Simulation summary

Task: estimate the HSE06 result for interstitial Na (Naᵢ) in melt-quenched amorphous O-La-Al (20 at.% La and 20 at.% Al, balance O) (remark: this method missed its lab check; a learned potential made the glass; only 2 of 6 sites gave a value).
Answer: standard deviation over sites of the vertical charge transition level above the VBM, charge 0 to +1 0.03 eV

Q: What does HSE06 give for an Ir-for-Ge substitution (Ir_Ge) in melt-quenched amorphous O-Ge (33.3 at.% Ge, balance O) (remark: this method missed its lab check; a learned potential made the glass)?
A: The standard deviation over sites of the vertical charge transition level above the VBM, charge +1 to 0 is 0.40 eV, the standard deviation over sites of the vertical charge transition level above the VBM, charge 0 to +1 is 0.48 eV, the standard deviation over sites of the vertical charge transition level above the VBM, charge 0 to -1 is 0.24 eV, the standard deviation over sites of the vertical charge transition level above the VBM, charge -1 to 0 is 0.73 eV and the standard deviation over sites of the vertical charge transition level above the VBM, charge -2 to -1 is 0.84 eV.